rubidium gadolinium chromium oxide Rb5GdCr4O16 (P2/m, No. 10) by r²SCAN → local magnetic moment on Gd 6.87 μB
BaCu2RhF8 (C2/m) by r²SCAN+U → local magnetic moment on Cu 0.41 μB
Mg4CoSn (Immm) by r²SCAN → local magnetic moment on Co 1.40 μB, local magnetic moment on Sn -0.05 μB
barium indium germanide Ba4InGe3 (Pmm2, No. 25) by r²SCAN → local magnetic moment on In 0.06 μB
Na2CoV2O4F6·2H2O (P21/c) by r²SCAN+U → local magnetic moment on Co 2.61 μB
Fe2Ni9Rh (P4/mmm) by r²SCAN → local magnetic moment on Fe 3.18 μB, local magnetic moment on Rh 0.86 μB
gold chromium sulfide AuCr2S4 (Fd-3m, No. 227) by r²SCAN → local magnetic moment on Au -0.14 μB, local magnetic moment on Cr 2.71 μB, local magnetic moment on S -0.15 μB
MnVF4 (Cmmm) by r²SCAN+U → local magnetic moment on Mn 4.27 μB, local magnetic moment on V -2.28 μB
Ni-Ir-Pt compound NiIrPt2 (Cmmm, No. 65) by r²SCAN → local magnetic moment on Ni 1.09 μB, local magnetic moment on Ir 0.21 μB, local magnetic moment on Pt 0.16 μB
Sc-Mg-Co compound Sc3MgCo (P21/m, No. 11) by r²SCAN → local magnetic moment on Co 1.17 μB
iron platinum oxide FePt2O6 (P-31m, No. 162) by r²SCAN → local magnetic moment on Pt 0.14 μB
rubidium thallium plutonium chloride RbTlPuCl6 (Cc, No. 9) by r²SCAN+U → local magnetic moment on Pu 3.86 μB
CuAu3F9 (C2221) by r²SCAN → local magnetic moment on Cu 0.77 μB
Ba-Mg-Zn compound Ba8MgZn2 (C2/m, No. 12) by r²SCAN → local magnetic moment on Zn -0.03 μB
Y-Co-In compound Y6CoIn2 (Fm-3m, No. 225) by r²SCAN → local magnetic moment on Y 0.13 μB, local magnetic moment on Co -0.40 μB
rubidium sodium uranium chloride Rb2NaUCl6 (P21/c, No. 14) by r²SCAN+U → local magnetic moment on U 2.71 μB
barium hafnium ruthenium oxide Ba2HfRuO6 (Fm-3m, No. 225) by r²SCAN → local magnetic moment on Ru 1.13 μB, local magnetic moment on O 0.09 μB
Zr-Nb-Mn compound ZrNbMn4 (R3m, No. 160) by r²SCAN → local magnetic moment on Zr -0.43 μB, local magnetic moment on Nb -0.88 μB
thallium plutonium selenide Tl4PuSe4 (C2/m, No. 12) by r²SCAN+rVV10 → local magnetic moment on Pu 4.25 μB
Fe-Ni-Cu compound FeNi2Cu (I4/mmm, No. 139) by r²SCAN → local magnetic moment on Fe 3.12 μB, local magnetic moment on Ni 0.66 μB, local magnetic moment on Cu 0.04 μB
Fe6Zn2Al (C2/m) by r²SCAN → local magnetic moment on Zn -0.08 μB, local magnetic moment on Al -0.13 μB
Eu2PtH4 (I4/mmm) by r²SCAN → local magnetic moment on Eu 6.57 μB
thallium cerium tin bromide TlCeSn2Br8 (P2/m, No. 10) by r²SCAN+U → local magnetic moment on Ce 1.01 μB
Sc2RuIn3 (P63/mmc) by r²SCAN → local magnetic moment on Sc 0.24 μB, local magnetic moment on Ru -0.11 μB